First-principles data

Ta2CTeS (space group P3m1, trigonal) was studied in r2SCAN+rVV10, where its mean Bader basin volume (Ta) equals 12.1 Å³, its mean Bader basin volume (C) equals 12.0 Å³, its mean Bader basin volume (Te) equals 28.6 Å³ and its mean Bader basin volume (S) equals 23.3 Å³. SrGeS3 (space group C2/m, monoclinic) was studied in r2SCAN+rVV10, where its mean Bader basin volume (Sr) equals 19.6 Å³, its mean Bader basin volume (Ge) equals 12.7 Å³ and its mean Bader basin volume (S) equals 29.3 Å³. pyrargyrite (Ag3SbS3) was studied in r²SCAN, where its mean Bader basin volume (Ag) equals 21.2 Å³, its mean Bader basin volume (Sb) equals 24.6 Å³ and its mean Bader basin volume (S) equals 23.9 Å³. Ba3RhN3 (space group P63/m) was studied in r²SCAN, where its mean Bader basin volume (Ba) equals 29.1 Å³, its mean Bader basin volume (Rh) equals 20.1 Å³ and its mean Bader basin volume (N) equals 17.0 Å³. YNi2In3 (space group Cmcm) was studied in r²SCAN, where its mean Bader basin volume (Y) equals 16.8 Å³, its mean Bader basin volume (Ni) equals 16.1 Å³ and its mean Bader basin volume (In) equals 21.9 Å³. Sc2NiPtBi2 (space group Pm, monoclinic) was studied in r²SCAN, where its mean Bader basin volume (Sc) equals 11.9 Å³, its mean Bader basin volume (Ni) equals 18.2 Å³, its mean Bader basin volume (Pt) equals 27.0 Å³ and its mean Bader basin volume (Bi) equals 29.8 Å³. Within r²SCAN, HfCoPt2 (space group I4/mmm, tetragonal) is found to have a mean Bader basin volume (Hf) of 11.7 Å³, a mean Bader basin volume (Co) of 11.8 Å³ and a mean Bader basin volume (Pt) of 18.9 Å³. Within r²SCAN, BaMg2O3 (space group Immm, orthorhombic) is found to have a mean Bader basin volume (Ba) of 22.3 Å³, a mean Bader basin volume (Mg) of 4.8 Å³ and a mean Bader basin volume (O) of 15.8 Å³.